Simulation summary

According to PBE+D3(BJ), WMoTe4 (Pmn21) has a volume of the unit cell of 293.8 Å³ and a number of atoms in the cell of 12.
At the r2SCAN level, SmPd₄Ag₄ (#139) shows a volume of the unit cell of 310.5 Å³ and a number of atoms in the cell of 18.
According to SevenNet-0+D3(BJ) (machine-learned potential), Mg2SiS4 (I-42m) has a volume of the unit cell of 314.2 Å³ and a number of atoms in the cell of 14.
At the r2SCAN+rVV10 level, Sc2S3-type Lu₂Se₃ shows a volume of the unit cell of 2121 Å³ and a number of atoms in the cell of 80.
At the vdW-DF2 level, 1T-ZrS₂ (#164) shows a volume of the unit cell (Z = 1) of 74.79 Å³.
At the rVV10 level, TaVWRu (P4mm) shows a volume of the unit cell (4 atoms) of 62.80 Å³ and a volume per atom of 15.70 Å³.
At the MACE-MPA-0 (machine-learned potential) level, Cu₃Ni (#194) shows a volume of the unit cell (Z = 2) of 93.58 Å³.
At the HSE06 level, CoPt₅Cu₆ (#189) (remark: doubtful) shows a volume of the unit cell (Z = 1) of 163.0 Å³.
At the PBEsol level, ordered PbTi₀.₅Hf₀.₅O₃ (#107) shows a volume of the unit cell (20 atoms) of 261.9 Å³.
At the r2SCAN level, Ag₂ZnSiTe₄ (#82) shows a volume of the unit cell of 478.1 Å³, a number of formula units Z of 2 and a volume per atom of 29.88 Å³.
At the LDA level, Al₄NPAs₂ (#115) shows a volume of the unit cell (8 atoms) of 143.6 Å³.
At the r2SCAN+rVV10 level, 1T-PtSe₂ (#164) shows a volume of the unit cell of 63.76 Å³ and a number of atoms in the cell of 3.